DFT results

With r2SCAN, we obtain for Mg$_{2}$O$_{5}$Te (space group C2/c, monoclinic) a single-crystal elastic constant C46 of 7.7 GPa.
With r2SCAN, we obtain for As$_{2}$Au$_{2}$Ba (space group P2$_{1}$/m, monoclinic) a single-crystal elastic constant C44 of 37.8 GPa, a single-crystal elastic constant C55 of 34.0 GPa, a single-crystal elastic constant C66 of 21.8 GPa, a single-crystal elastic constant C15 of -6.1 GPa, a single-crystal elastic constant C25 of 2.4 GPa and a single-crystal elastic constant C35 of 1.7 GPa.
Calculations on IrPtTaV (space group Pmmm, orthorhombic) with r2SCAN yield a single-crystal elastic constant C44 of 158 GPa, a single-crystal elastic constant C55 of 210 GPa and a single-crystal elastic constant C66 of 160 GPa.
With r2SCAN, we obtain for C$_{3}$Dy$_{2}$Fe$_{17}$ (space group R-3m, rhombohedral) a single-crystal elastic constant C11 of 255 GPa, a single-crystal elastic constant C12 of 94.6 GPa, a single-crystal elastic constant C13 of 96.7 GPa, a single-crystal elastic constant C33 of 308 GPa, a single-crystal elastic constant C44 of 77.7 GPa and a single-crystal elastic constant C14 of -0.6 GPa.
With r2SCAN, we obtain for Ag$_{3}$AuBa$_{2}$Zn$_{4}$ (space group P-4m2, tetragonal) a single-crystal elastic constant C11 of 87.7 GPa, a single-crystal elastic constant C12 of 28.5 GPa, a single-crystal elastic constant C13 of 46.1 GPa, a single-crystal elastic constant C33 of 72.0 GPa, a single-crystal elastic constant C44 of 20.8 GPa and a single-crystal elastic constant C66 of 4.0 GPa.
Calculations on F$_{11}$Fe$_{6}$O (space group Cm, monoclinic) with r2SCAN+U yield a single-crystal elastic constant C11 of 175 GPa, a single-crystal elastic constant C12 of 66.8 GPa, a single-crystal elastic constant C13 of 110 GPa, a single-crystal elastic constant C22 of 195 GPa, a single-crystal elastic constant C23 of 64.6 GPa and a single-crystal elastic constant C33 of 179 GPa.